Within revPBE+D3(BJ), vacancy-ordered double perovskite Rb2TeCl6 (space group Fm-3m) is found to have a cell volume V of 1101 Å³, a number of formula units Z of 4 and a volume per atom of 30.57 Å³.
In3Ga3Sb5As (space group Cm) was studied in GGA-PBEsol, where its cell volume V (Z = 2) equals 731.0 Å³.
Within GGA-PBEsol, Hf2V3Ag (space group R-3m) is found to have a cell volume V (hexagonal axes) of 293.1 Å³ and a number of formula units Z of 3.
MnSb4 (space group C2/m) was studied in PET-OMat-S (machine-learned potential), where its cell volume V (Z = 2) equals 268.8 Å³.
Cs3AuI2 (space group Immm) was studied in GGA-PBEsol, where its cell volume V equals 628.0 Å³ and its number of atoms in the cell equals 12.
Within PET-OMat-S (machine-learned potential), V4MnAl (space group P4/mmm) is found to have a cell volume V (6 atoms) of 79.60 Å³ and a volume per atom of 13.27 Å³.
Ba3MoO6 (space group R-3) was studied in r²SCAN, where its cell volume V (hexagonal axes) equals 1103 Å³ and its number of formula units Z equals 6.
Within GGA-PBEsol, AuAg (space group P4/nmm) is found to have a cell volume V (4 atoms) of 67.79 Å³.
BeAu2SiSe4 (space group I222) was studied in r²SCAN, where its cell volume V equals 377.3 Å³, its number of atoms in the cell equals 16 and its volume per atom equals 23.58 Å³.
Li2Pd3O4 (space group Immm) was studied in MS1, where its cell volume V (18 atoms) equals 201.5 Å³.
YZr2N3 (space group P-3m1) was studied in LDA, where its cell volume V equals 73.94 Å³ and its number of formula units Z equals 1.
Ca4N2S (space group I4_1/amd) was studied in r2SCAN+rVV10, where its cell volume V (28 atoms) equals 568.4 Å³.
Within rev-vdW-DF2, W2S3Se (space group P3m1) is found to have a cell volume V of 111.6 Å³ and a number of formula units Z of 1.
Ca2ZrPbO6 (space group P4/mmm) was studied in LDA, where its cell volume V (10 atoms) equals 138.8 Å³.
TiCo2NiSi5 (space group P3m1) was studied in r²SCAN, where its cell volume V equals 118.6 Å³ and its number of formula units Z equals 1.
SrIn2O4 (strontium indate) (space group Pnma) was studied in revTPSS, where its cell volume V equals 374.6 Å³ and its number of formula units Z equals 4.